DFT results

Formula & Space group & Method & Result \\
\hline
AgInSeTe & Pmm2 & PBE & unit-cell volume (Z = 1) 128.8 Å³ \\
Pb2ZrSnO6 & P4/mmm & CHGNet 0.3.0 (machine-learned potential) & unit-cell volume (Z = 1) 145.1 Å³; volume per atom 14.51 Å³ \\
I$_{2}$Nb$_{2}$Si & P$\bar{3}$m1 & r2SCAN+rVV10 & unit-cell volume 127.6 Å³; number of formula units Z 1 \\
BiNaO$_{6}$Zr$_{2}$ & R3 & r2SCAN & unit-cell volume (hexagonal axes, Z = 3) 409.8 Å³ \\
Cl$_{3}$CsIn & Pm$\bar{3}$m & MACE-MPA-0 (machine-learned potential) & unit-cell volume 165.0 Å³; number of atoms in the cell 5 \\
Sb$_{2}$Sc$_{2}$Se$_{3}$Te$_{3}$ & Pm & rev-vdW-DF2 & unit-cell volume 282.2 Å³; number of formula units Z 1; volume per atom 28.22 Å³ \\
BaN$_{2}$ & C2/c & r2SCAN & unit-cell volume (Z = 4) 221.5 Å³; volume per atom 18.46 Å³ \\
HfSi$_{6}$V$_{2}$ & C222 & PET-OMat-S (machine-learned potential) & unit-cell volume (Z = 2) 251.4 Å³ \\
NiSi$_{2}$Zr & P4/mmm & WC & unit-cell volume (4 atoms) 56.75 Å³ \\
PtS & P42/mmc & r2SCAN+D3 & unit-cell volume (4 atoms) 73.64 Å³ \\
BrClI$_{3}$Nb & P$\bar{1}$ & r2SCAN+rVV10 & unit-cell volume (12 atoms) 417.2 Å³; volume per atom 34.77 Å³ \\
Cu$_{3}$Pt$_{2}$ & I4/mmm & optB88-vdW & unit-cell volume (Z = 2) 135.1 Å³ \\